Sr₇CaMg₂Zn₆ (space group Fmm2) / MACE-MPA-0 (machine-learned potential) / unit cell volume 1991 Å³ / number of formula units Z 4
TaNi₂ (space group I4/mmm) / r2SCAN / unit cell volume 77.28 Å³ / number of formula units Z 2 / volume per atom 12.88 Å³
pentlandite-type Co₉Se₈ / r2SCAN / unit cell volume 1132 Å³ / number of formula units Z 4
SrMg₂As₂ (space group I4/mmm) / r2SCAN / unit cell volume (Z = 2) 244.3 Å³
ThCoH₅ (space group R32) / r2SCAN / unit cell volume (hexagonal axes, Z = 3) 184.0 Å³
LaGe2NbO8 (space group I-4m2) / PBEsol / unit cell volume (24 atoms) 303.2 Å³
ZnSO4 (space group F-43m) / MACE-MPA-0+D3(BJ) (machine-learned potential) / unit cell volume 488.7 Å³ / number of atoms in the cell 24
Ta6CN2 (space group P312) / r2SCAN / unit cell volume (Z = 1) 121.2 Å³ / volume per atom 13.47 Å³
Y₂CF₂ (space group P-3m1) / PBEsol / unit cell volume (5 atoms) 72.07 Å³ / volume per atom 14.41 Å³
HfFeSi (space group P-62m) / r2SCAN / unit cell volume 133.1 Å³ / number of atoms in the cell 9
Zn₂SO (space group Pmc2₁) / HSE06 / unit cell volume 124.2 Å³ / number of atoms in the cell 8 / volume per atom 15.53 Å³
theta-TaN (space group P-6m2) / r2SCAN / unit cell volume (2 atoms) 21.54 Å³
Ti₃S₄F (space group P1) / r²SCAN+rVV10 / unit cell volume 401.5 Å³ / number of atoms in the cell 24 / volume per atom 16.73 Å³
Ba2SrSO6 (space group Fm-3m) / r2SCAN / unit cell volume 548.0 Å³ / number of formula units Z 4 / volume per atom 13.70 Å³
SrCaCu₂As₂ (space group P-3m1) / r2SCAN / unit cell volume 126.2 Å³ / number of atoms in the cell 6
CuAsS₂ (space group Pnma) / HSE06+D3 / unit cell volume 288.6 Å³ / number of atoms in the cell 16
CrTiCN (space group Cm) / PET-OMat-S (machine-learned potential) / unit cell volume 75.30 Å³ / number of formula units Z 2
Li₃BiS₃ (space group R3c) / PET-MAD-S 1.6+D3(BJ) (machine-learned potential) / unit cell volume (hexagonal axes) 809.2 Å³ / number of atoms in the cell 42
K3Cu3Th2S7 (space group Cmcm) / revTPSS / unit cell volume 1415 Å³ / number of atoms in the cell 60
Zr₂FeGe (space group P2₁/m) / HSEsol (remark: doubtful: it relaxed to a cell whose proportions differ from the given one's by over 8%) / unit cell volume 137.6 Å³ / number of atoms in the cell 8 / volume per atom 17.20 Å³
K₂ZrO₃ (space group Pnma) / r2SCAN / unit cell volume 427.0 Å³ / number of formula units Z 4
Ru₅Ir (space group P-62m) / BEEF-vdW / unit cell volume 84.04 Å³ / number of formula units Z 1
Na₂AuF₅ (space group Immm) / r2SCAN / unit cell volume (Z = 2) 224.3 Å³
Cd₄ZnS₂Te₃ (space group R3m) / r²SCAN+rVV10 / unit cell volume (hexagonal axes) 877.7 Å³ / number of formula units Z 3
InAlAsSb (space group Pmm2) / HSE06 / unit cell volume 228.6 Å³ / number of formula units Z 2
beta-Li₃Sb / PBEsol+D3(BJ) / unit cell volume (16 atoms) 254.9 Å³
AgCd₂AlS₄ (space group Pmn2₁) / MACE-MPA-0 (machine-learned potential) / unit cell volume 385.3 Å³ / number of formula units Z 2
GaTaO4 (space group Pc) / r²SCAN+rVV10 / unit cell volume 121.6 Å³ / number of atoms in the cell 12
TaRhSn (space group F-43m) / r²SCAN+rVV10 / unit cell volume (12 atoms) 231.1 Å³
Sr3CoO3I2 (space group P-6m2) / r²SCAN+U / unit cell volume (18 atoms) 430.7 Å³
BaZn₂(AsO₄)₂ (space group R-3) / r2SCAN / unit cell volume (hexagonal axes, Z = 3) 511.3 Å³
InGa₅Se₄S₂ (space group Cm) / r²SCAN+rVV10 / unit cell volume (Z = 2) 588.0 Å³